Simulation summary

At the r²SCAN+rVV10 with HSE06 band edges level, F-43m GaAs(110) on Pbam Bi2Al4O9(100), fit 2 shows a valence band offset (GaAs relative to Bi2Al4O9) of 2.38 eV and a conduction band offset (GaAs relative to Bi2Al4O9) of -0.177 eV. At the r²SCAN+rVV10 with HSE06 band edges level, a MnO(100) [Fm-3m]/SnO2(100) [P4_2/mnm] stack shows a valence band offset (MnO relative to SnO2) of 1.45 eV and a conduction band offset (MnO relative to SnO2) of 1.61 eV. According to r²SCAN+rVV10 with HSE06 band edges, a TeO2(110) [P4_12_12]/CeO2(111) [Fm-3m] stack has a valence band offset (TeO2 relative to CeO2) of 0.762 eV and a conduction band offset (TeO2 relative to CeO2) of 1.41 eV. At the r²SCAN+rVV10 with dielectric-dependent hybrid r²SCAN band edges level, an AlAs(110) [F-43m]/ZnSnP2(110) [I-42d] stack, coincidence cell 4 (remark: this method missed its lab check) shows a valence band offset (AlAs relative to ZnSnP2) of -0.32 eV and a conduction band offset (AlAs relative to ZnSnP2) of 0.14 eV. At the r²SCAN+rVV10 with HSE06 band edges level, R-3m CsICl2(10-11) on F-43m ThNiSn(110) shows a valence band offset (CsICl2 relative to ThNiSn) of -1.81 eV and a conduction band offset (CsICl2 relative to ThNiSn) of 1.16 eV. According to r²SCAN+rVV10 with HSE06 band edges, I4/mmm Bi2O2Se(101) on C2/c LuNbO4(010) has a valence band offset (Bi2O2Se relative to LuNbO4) of 3.72 eV. According to HSE06, a CdSe(110) [F-43m]/AlSb(110) [F-43m] stack has a valence band offset (CdSe relative to AlSb) of -1.24 eV. According to r²SCAN+rVV10 with HSE06 band edges, an AlInN2(010) [Pmc2_1] [wurtzite (10-10)]/CdP2(100) [Pna2_1] stack has a valence band offset (AlInN2 relative to CdP2) of -1.05 eV and a conduction band offset (AlInN2 relative to CdP2) of -0.65 eV. At the r²SCAN+rVV10 level, a CdSe(110) [F-43m]/ZnSnAs2(110) [I-42d] stack (remark: not checked against measurements) shows a valence band offset (CdSe relative to ZnSnAs2) of -0.85 eV and a conduction band offset (CdSe relative to ZnSnAs2) of -0.21 eV. According to r²SCAN+rVV10 with HSE06 band edges, a BeTe(110) [F-43m]/CuInS2(110) [I-42d] stack, coincidence cell 3 (remark: this method missed its lab check) has a valence band offset (BeTe relative to CuInS2) of 0.26 eV and a conduction band offset (BeTe relative to CuInS2) of 1.46 eV. According to r²SCAN+rVV10 with HSE06 band edges, an YCuS2(100) [Pnma]/Ge(100) [Fd-3m] stack has a valence band offset (YCuS2 relative to Ge) of -1.82 eV and a conduction band offset (YCuS2 relative to Ge) of 0.159 eV. At the r²SCAN+rVV10 with HSE06 band edges level, a VFeSb(110) [F-43m]/KHgF3(110) [Pm-3m] stack shows a valence band offset (VFeSb relative to KHgF3) of 0.91 eV and a conduction band offset (VFeSb relative to KHgF3) of 0.19 eV. At the r²SCAN+rVV10 with HSE06 band edges level, Pn-3m SiC2N4(110) on I-42d AgInSe2(101) shows a valence band offset (SiC2N4 relative to AgInSe2) of -1.45 eV and a conduction band offset (SiC2N4 relative to AgInSe2) of 3.23 eV. According to r²SCAN+rVV10 with HSE06 band edges, F-43m CdS(110) on Cmcm Sr2Ta2O7(010), fit 2 has a valence band offset (CdS relative to Sr2Ta2O7) of 1.40 eV and a conduction band offset (CdS relative to Sr2Ta2O7) of -0.850 eV. At the r²SCAN+rVV10 with HSE06 band edges level, a LiB3O5(100) [Pna2_1]/Ba3W2O9(01-12) [R-3c] stack shows a valence band offset (LiB3O5 relative to Ba3W2O9) of -0.05 eV and a conduction band offset (LiB3O5 relative to Ba3W2O9) of 3.44 eV. According to r²SCAN+rVV10 with HSE06 band edges, an As2Te3(001) [C2/m]/Zr3GeO8(101) [I-42m] stack has a valence band offset (As2Te3 relative to Zr3GeO8) of 3.08 eV and a conduction band offset (As2Te3 relative to Zr3GeO8) of -1.97 eV.